DFT results

Task: estimate the r2SCAN result for Ba(N₃)I [P4/nmm].
Answer: wavenumber of the strongest IR band 2212 cm⁻¹, integrated intensity of the strongest infrared band 2008 km/mol per formula unit, total IR intensity per unit volume 19.97 km/mol per Å³ and relative contribution of the strongest band to the total infrared intensity 83 %

Task: estimate the LDA result for the tantalum vanadium oxide TaVO₅ [Cmcm].
Answer: wavenumber of the strongest IR band 739 cm⁻¹, integrated intensity of the strongest infrared band 4138 km/mol per formula unit, total IR intensity per unit volume 144.31 km/mol per Å³, relative contribution of the strongest band to the total infrared intensity 25 % and highest zone-centre vibrational wavenumber excluding the longitudinal-optical (LO) shift 1067 cm⁻¹

Task: estimate the r2SCAN result for cubic perovskite caesium cadmium fluoride [Pm3̄m].
Answer: wavenumber of the strongest IR band 149 cm⁻¹, integrated intensity of the strongest infrared band 510 km/mol per formula unit, total IR intensity per unit volume 10.86 km/mol per Å³, relative contribution of the strongest band to the total infrared intensity 52 % and highest zone-centre vibrational wavenumber excluding the longitudinal-optical (LO) shift 374 cm⁻¹